Computed values

## tetragonal MgCdZn<sub>2</sub>O<sub>4</sub> in #121, holes
HSE06 with spin–orbit coupling results
Seebeck coefficient at 900 K and a carrier concentration of 1e+18 cm⁻³: 827 μV/K
Seebeck coefficient at 900 K and a carrier concentration of 1e+19 cm⁻³: 628 μV/K
Seebeck coefficient at 900 K and a carrier concentration of 1e+20 cm⁻³: 431 μV/K
Seebeck coefficient at 900 K and a carrier concentration of 1e+21 cm⁻³: 242 μV/K

## L21 Pd<sub>2</sub>HfAl
rev-vdW-DF2 results
E<sub>f</sub>: -0.8 eV per atom

## Sc12Ni6Zn in Im-3
r2SCAN results
computed E<sub>gap</sub>: 0.0 eV

## tetragonal lithium cyanamide (Li<sub>2</sub>CN<sub>2</sub>) in #139
r2SCAN results
bulk modulus: 53 GPa

## monoclinic Ba<sub>2</sub>CdCl<sub>6</sub> in #14
r²SCAN+rVV10 shifted to the HSE06 gap results
lowest photon energy with direct absorption coefficient α<sub>dir</sub> ≥ 1 μm⁻¹: 5.88 eV
computed excess of the optical onset over the energy gap: 0.21 eV
lowest photon energy with direct absorption coefficient α<sub>dir</sub> ≥ 10 μm⁻¹: 6.33 eV
direct optical absorption coefficient α at λ = 589 nm: 0.00 per μm
photovoltaic efficiency limit of a 0.5 μm film from direct optical transitions: 0.0 %

## tetragonal BaAg<sub>3</sub>Si in #107
r2SCAN results
ρλ product along the least favorable axis: 27.4 ×10⁻¹⁶ Ω m²

## hexagonal SrIn<sub>2</sub>As<sub>2</sub> in #194
r²SCAN+rVV10 results
vibrational free energy at 50 K: 23 meV/atom
vibrational free energy at 100 K: 18 meV/atom
vibrational free energy at 200 K: -7 meV/atom
vibrational free energy at 298 K: -43 meV/atom
vibrational free energy at 600 K: -197 meV/atom
vibrational free energy at 1000 K: -461 meV/atom

## monoclinic NbAs<sub>2</sub>(20-1)/tetragonal HgCdTe<sub>2</sub>(001) [zincblende (100)]
r²SCAN+rVV10 results
remark: this method failed a lab check: work of separation
work of separation: 0.354 J m⁻²

## amorphous Ta56Ti36Nb8 oxide
r²SCAN+rVV10 results
remark: a learned potential made the glass
volumetric mass density: 6.203 g/cm^3
Young's modulus E: 89.148 GPa
average cation CN: 5.565
average bond length: 1.943 Å
formation energy per atom (E<sub>form</sub>): -3.082 eV per atom

## monoclinic Ba<sub>3</sub>Mg<sub>4</sub>Ag<sub>2</sub> in #12
r2SCAN results
ε<sub>1</sub> at 633 nm: -9.9
dielectric loss factor ε″ at 633 nm wavelength: 11

## cubic nickel oxide (NiO) in #225
optB88-vdW results
remark: in its own antiferromagnetic order
total magnetic moment per atom: 0.0 Bohr magnetons per atom

## NaYNiWO6 in P21
r²SCAN+U results
zz component of the Ni electric-field-gradient tensor in its principal axis system: -1.06 ×10²¹ V/m²
electric field gradient asymmetry η at the nickel nucleus: 0.69
abs(C<sub>Q</sub>) for Ni: 4.16 MHz
highest ν<sub>NQR</sub>(Ni): 2.23 MHz
zz component of the W electric-field-gradient tensor in its principal axis system: 6.99 ×10²¹ V/m²
electric field gradient asymmetry η at the tungsten nucleus: 0.70

## trigonal ZnInSbF<sub>6</sub> in #143
r²SCAN+rVV10 results
electron density-of-states effective mass: 1.2 m₀
effective density of states for electrons at room temperature: 3.4e+19 cm^-3
energy separation to the next conduction band: 1.07 eV
hole effective mass m<sub>p</sub>*: 2.8 m₀
DOS effective mass m*<sub>DOS</sub> (holes): 4.0 m₀
valence band effective density of states N<sub>v</sub> at room temperature: 2e+20 cm^-3

## YPd3Al9 in R32
r2SCAN results
density of states at the Fermi level: 0.16 per eV per atom

## Ruddlesden–Popper Ba<sub>3</sub>Sn<sub>2</sub>O<sub>7</sub>, hydrogen in an interstitial position, in the growth that favours it most
r²SCAN with HSE06 band edges results
energy of formation for net charge +1 with the electron chemical potential at the VBM: -1.60 eV
energy of formation for net charge -1 with the electron chemical potential at the VBM: 5.37 eV

## HfNbPtS6 in P3m1, +2% uniaxial strain along [11-20], other dimensions held
HSE06+D3(BJ) results
D(E) averaged from about 0.2 eV below to about 0.2 eV above E<sub>F</sub>: 0.184 states/eV per atom

## amorphous Al<sub>2</sub>O<sub>3</sub>-doped SiO<sub>2</sub> (19 mol% Al<sub>2</sub>O<sub>3</sub>)
a learned potential results
volumetric mass density: 2.340 g/cm^3
atom density: 70.006 atoms/nm³
average cation coordination: 4.045

## KLiZnP2O7 in Pmc21, (110) surface, ending in half a plane of K over 2 O, from the bulk band edges
r2SCAN results
CBM depth below vacuum: 1.6 eV

## hexagonal Mg<sub>4</sub>MnB<sub>10</sub> in #191
r2SCAN results
density of states at the Fermi level: 0.25 per eV per atom

## Tl3InS2 in C2/m
r²SCAN+rVV10 results
total magnetic moment per atom: 0.0 Bohr magnetons per atom

## HfZrO4 in Pc, F on O's site next to interstitial O, an ordered alloy
PBE0 results
remark: F_O–O_i(-1) has rearranged away from the named sites
binding energy E<sub>b</sub> for F<sub>O</sub><sup>+1</sup> + O<sub>i</sub><sup>-2</sup> -> (F<sub>O</sub>-O<sub>i</sub>)<sup>-1</sup> (isolated defects minus complex): 0.99 eV

## Ba3ZnNb2O9 in P-3m1, electrons
HSE06 with spin–orbit coupling results
Seebeck coefficient at room temperature and a carrier concentration of 1e+18 cm⁻³: -508 μV/K
Seebeck coefficient at room temperature and a carrier concentration of 1e+19 cm⁻³: -316 μV/K
Seebeck coefficient at room temperature and a carrier concentration of 1e+20 cm⁻³: -162 μV/K
Seebeck coefficient at room temperature and a carrier concentration of 1e+21 cm⁻³: -102 μV/K

## cubic Ba<sub>2</sub>LuSbO<sub>6</sub> in #225
r2SCAN results
rms vibrational amplitude of barium along a single axis at T = 0 K: 0.036 Å
rms vibrational amplitude of lutetium along a single axis at T = 0 K: 0.028 Å
rms vibrational amplitude of antimony along a single axis at T = 0 K: 0.027 Å
rms vibrational amplitude of oxygen along a single axis at T = 0 K: 0.061 Å

## PSe in C2/m
r²SCAN+rVV10 results
mean atoms-in-molecules (AIM) basin volume for P: 23.2 Å3
mean atoms-in-molecules (AIM) basin volume for Se: 30.2 Å3

## tetragonal Sc<sub>3</sub>Ag<sub>2</sub>Zn in #123, on the lattice of Sc3Ni2Zn
MACE-MPA-0 (machine-learned potential) results
lowest zone-center optical phonon frequency (negative if imaginary): 102.3 cm-1

## iodosodalite (Na<sub>4</sub>Al<sub>3</sub>Si<sub>3</sub>O<sub>12</sub>I)
r2SCAN results
remark: without LO-TO splitting
highest-frequency Γ mode without LO–TO splitting: 1094 cm-1

## monoclinic Ag<sub>2</sub>Cu<sub>2</sub>Cl<sub>5</sub> in #11
r²SCAN+rVV10 results
layer thickness d (between outermost atomic centres): 6.59 Å
interlayer d-spacing of the bulk: 8.25 Å
min. interlayer contact length: 3.36 Å

## orthorhombic TiCoRhCu in #47
r2SCAN results
d ln μ/d ln V of the magnetic moment μ: 2.11
hydrostatic bulk modulus: 191 GPa

## monoclinic AgPt<sub>2</sub>S<sub>4</sub> in #10
r2SCAN results
bulk modulus: 92 GPa

## rhombohedral YScO<sub>2</sub> in #166
r2SCAN results
shear modulus of elasticity: 57.3 GPa
elastic modulus: 149 GPa
Poisson ratio: 0.30
ρ<sub>calc</sub>: 4.12 g/cm^3
hydrostatic bulk modulus: 120 GPa
A^U: 0.40

## Ni3PtCu3 in R3m
SevenNet-l3i5 (machine-learned potential) results
volume: 12 A^3/atom

## rhombohedral Al<sub>2</sub>(CN<sub>2</sub>)<sub>3</sub> in #167
r2SCAN results
volume: 11 A^3/atom